DFT results

formula; symmetry; system; method; remark; result
BaZr(PO4)2; P-3m1; -; r2SCAN meta-GGA; -; formation energy from the elements -3.07 eV atom⁻¹
Sc2ZrIn; P4/mmm; -2% biaxial strain in the (001) plane; HSE06 hybrid DFT; -; lowest zone-center optical phonon frequency (negative if imaginary) 109.0 cm⁻¹
Sr₃SbAs; Pmmn, #59; -; r2SCAN+rVV10; -; "elastic tensor component C11 73.0 GPa; elastic tensor component C12 18.0 GPa; elastic tensor component C13 33.0 GPa; elastic tensor component C22 59.7 GPa; elastic tensor component C23 17.1 GPa; elastic tensor component C33 60.8 GPa"
W2Mo2S7Se; P3m1; -; GFN1-xTB (tight binding); doubtful: it relaxed to a cell whose proportions differ from the given one's by over 8%; "directionally averaged hole effective mass (harmonic mean) 0.789 mₑ; VRH shear modulus G 30.71 GPa; isotropic Young's modulus in the Voigt–Reuss–Hill (VRH) scheme 78.28 GPa; elastic stiffness coefficient c11 175.1 GPa; elastic stiffness coefficient c12 38.35 GPa"
CaPd₄In₂; -; slab model of the (100) surface, about 12 Å thick (on the ordered crystal's own axes), with Sr for the outermost Ca; DFT (PBEsol); -; workfunction 3.41 eV
YFeCoGe₂; I4̄m2, #119; -; r2SCAN meta-GGA; -; "occupation n_4s per Ge atom 1.4; centroid of the occupied Ge 4s PDOS (E_F = 0) -9.53 eV; occupation n_4p per Ge atom 3.2; centroid of the occupied Ge 4p PDOS (E_F = 0) -3.58 eV"
C₁₀H₄F₂; P2₁/c, #14; -; r2SCAN+rVV10; -; "EFG tensor eigenvalue V_zz for F 27.8 ×10²¹ V/m²; F-site field-gradient asymmetry parameter 0.18"
ZnMnAlS₄; Imma, #74; at 300 K; r2SCAN meta-GGA; "metallic, and in good metals electrons carry most of the heat; the lattice part leaves out scattering by electrons, so may be too high"; "κ_L along a 7.3 W m-1 K-1; κ_L,b 7.6 W m-1 K-1; κ_L along c 8.1 W m-1 K-1"
CsAcW₂O₇; P4/mmm, #123; -; r2SCAN+U; -; formation energy from the elements -2.64 eV atom⁻¹
NpNi₄Hg; F4̄3m, #216; -; r2SCAN meta-GGA; -; formation energy from the elements -0.21 eV atom⁻¹
Cu5O6; P2/m; -; r2SCAN+U; -; "maximum local moment m_max 0.57 μB; magnetization 0.00 T; ferromagnetic stabilization energy relative to the lowest competing magnetic order -12 meV per magnetic atom"
B2 NiMn; Pm3̄m, #221; -; WC; -; "density of states N(E) averaged over approximately E_F ± 0.2 eV 0.776 states/eV per atom; average Fermi velocity 3.543 10⁵ m/s; spin polarization near E_F -59.67 %; maximum local spin moment 3.513 μB"
ordered Mg₀.₂₅Zn₀.₇₅Te₀.₂₅S₀.₅Se₀.₂₅; Amm2, #38; -; HSE06 hybrid DFT; -; atomic volume 23.7 Å^3/atom
Rb₂KPuF₆; P2₁/c, #14; -; r2SCAN shifted to the HSE06 gap; -; "n (λ = 589 nm, E at 12° to c) 1.44; index of refraction for b-polarized light (589 nm) 1.45; index of refraction at 23° to the a-axis for a wavelength of 589 nm 1.45"
K₃CaMg₂H₉; P3̄m1, #164; -; r2SCAN meta-GGA; -; "ab-plane hole mass 2.9 mₑ; m*_h,∥c 3.1 mₑ"
Na₂AgTlF₆; R3, #146; neutral Tl-on-Na antisite (Tl_Na) (site 2 of 2), 30-atom cell; HSE06 hybrid DFT; -; theoretical energy separation between the highest filled and lowest empty states 3.152 eV
ordered Mg₀.₂Hg₀.₈Se₀.₂Te₀.₈; Imm2, #44; -; HISS; -; atomic volume 32.9 Å^3/atom
Mg2C3; C2/m; C vacancy, site 2a at 0 0 0; HSE06 hybrid DFT; further charges may be stable; "(-/2-) charge transition level above the VBM 1.89 eV; (-/2-) charge transition level below the CBM 0.41 eV"
KYbS₂; R3̄m, #166; -; r2SCAN meta-GGA; -; "occupation n_3p per K atom 6.0; centroid of the occupied K 3p PDOS (E_F = 0) -13.10 eV; occupation n_5d per Yb atom 1.9; occupation n_4f per Yb atom 13.2; centroid of the occupied Yb 4f PDOS (E_F = 0) -1.75 eV; occupation n_3p per S atom 4.9"
GaBi; Fmmm, #69; -; r2SCAN+rVV10; -; "volume-normalised absorption cross-section of a small spherical particle in water over 400–700 nm 6.2 μm²/μm³; volume-normalised absorption cross-section of a small spherical particle in water over 700–1350 nm 1.6 μm²/μm³"
La₂YAgS₅; Cmc2₁, #36; -; r2SCAN meta-GGA; -; specific heat c_v at 298 K 0.330 J/g·K
Ca₁₁Al₁₄O₃₂; C2, #5; -; r2SCAN meta-GGA; signs depend on the cell's orientation; "electro-optical coefficient r12 0.49 pm/V; electro-optical coefficient r61 0.48 pm/V; electro-optical coefficient r22 -0.46 pm/V; electro-optical coefficient r63 0.25 pm/V; electro-optical coefficient r52 0.21 pm/V; electro-optical coefficient r41 0.17 pm/V"
La₂SbTe; P4/mmm, #123; -; r2SCAN+rVV10; -; "centroid of the occupied Sb 5p PDOS (E_F = 0) -2.42 eV; occupation n_5s per Te atom 1.6; centroid of the occupied Te 5s PDOS (E_F = 0) -12.15 eV; occupation n_5p per Te atom 4.4; centroid of the occupied Te 5p PDOS (E_F = 0) -3.91 eV"
ordered In₀.₅Ga₀.₅S; P2₁/m, #11; +2.4% biaxial strain in the (010) plane, other dimensions held; DFT-LDA; -; lowest zone-center optical phonon frequency (negative if imaginary) 36.39 cm⁻¹
CrP; I4₁md, #109; on the lattice of VP; r2SCAN meta-GGA; doubtful; lowest zone-center optical phonon frequency (negative if imaginary) 198.3 cm⁻¹
LaPd₄Pt₂; I4/mmm, #139; (1 0 0) face, outermost layer 2 Pd, subsurface LaPt₂; r2SCAN meta-GGA; -; outward displacement of the outermost Pd atoms relative to the slab centre -0.17 Å
SrSnO₂; Pmmn, #59; -; r2SCAN+rVV10; -; formation energy from the elements -2.19 eV atom⁻¹
AlB₈; P2₁/c, #14; -; r2SCAN meta-GGA; -; "density 2.66 g/cm^3; energy relative to competing phases 19 meV atom⁻¹; E_coh 5.92 eV atom⁻¹; DOS at E_F 0.04 per eV per atom"
HgPdIr2O6; Cmmm; -; HSE06 hybrid DFT; -; theoretical energy band gap 0.00 eV
Tl₂Sm₂NpS₆; C2/m, #12; -; r2SCAN+rVV10; -; Np-site m_spin magnitude (incl. SOC, excl. 4f moments) 2.80 μB
P4/mmm FePt(001) on Pm-3m LaPb3(110); -; -; r2SCAN+rVV10; -; "work per unit area to separate the interface into two free surfaces 2.29 J m⁻²; shortest interatomic distance across the interface 2.69 Å; work function difference (FePt minus LaPb₃) 0.52 eV"
LiCaVF₆; P312, #149; -; r2SCAN+U; -; magnetization M 0.22 μB/atom